Formula & Symmetry & Method & Result \\
\hline
Li$_{3}$V$_{2}$(HPO$_{4}$)$_{2}$(PO$_{4}$)$_{2}$ & P1 & r2SCAN+U & m$_{e}$* along a 2.9 m_e; electron mass 12° off the [011] direction 47 m_e \\
Ni(SCN)$_{2}$ & C2/m & r2SCAN+rVV10 & b-axis electron effective mass 1.3 m_e; effective electron mass at 2° to the a* axis 13 m_e; electron effective mass at 2° from the c axis 44 m_e \\
CaCo$_{3}$(CO$_{3}$)$_{4}$ & P1 & r2SCAN+U & electron effective mass in a direction tilted 11 degrees from the a axis 33 m_e \\
BaTiP$_{2}$S$_{8}$ & P$\bar{3}$ & r2SCAN meta-GGA & ab-plane effective electron mass 2.2 m_e; electron effective mass along c 6.2 m_e \\